DFT results

At the r²SCAN+rVV10 level, NaSn2As2 (R-3m) shows a ΔHf of -0.33 eV per atom.
At the BEEF-vdW level, rhombohedral ScSb3Se2Te4 (R3m) shows a ΔHf of -0.47 eV per atom.
At the r²SCAN level, orthorhombic Y3AlO6 (Cmc21) shows a ΔHf of -3.74 eV per atom.
At the HSE06+D3 level, tetragonal NaAlTe2 (I-42d) shows a ΔHf of -0.76 eV per atom.
At the r²SCAN level, orthorhombic Mg2NiPdGe2 (Ibam) shows a ΔHf of -0.39 eV per atom.
According to r²SCAN+rVV10, rhombohedral Ba8Pt3Au (R-3m) has a ΔHf of -0.63 eV per atom.
At the r²SCAN level, cubic TaCoRhZn (F-43m) shows a ΔHf of -0.41 eV per atom.
According to GGA-PBEsol, rhombohedral Sr3FeRuO8 (R3m) (remark: doubtful) has a ΔHf of -1.93 eV per atom.
At the HSE level, Zr3NbPd2 (P4/mmm) shows a ΔHf of -0.45 eV per atom.
According to r²SCAN+rVV10, monoclinic Cs3Ca2USe6 (C2/m) has a ΔHf of -1.80 eV per atom.
According to r²SCAN, orthorhombic Co3Ni5 (Pmm2) has a ΔHf of 0.00 eV per atom.
At the GGA-PBEsol level, orthorhombic MoCu3RuNi3 (Amm2) shows a ΔHf of 0.17 eV per atom.
According to r²SCAN+U, TiNb2O4 (P-1) has a ΔHf of -2.71 eV per atom.
According to GGA-PBEsol, rhombohedral Ga4AlP2As3 (R3m) has a ΔHf of -0.38 eV per atom.
At the r²SCAN level, rhombohedral Al5PAsSb3 (R3m) shows a ΔHf of -0.37 eV per atom.
According to GGA-PBE, sanmartinite (ZnWO4) has a ΔHf of -1.93 eV per atom. In experiments on it, the formation enthalpy is -293 kcal/mol (298 K).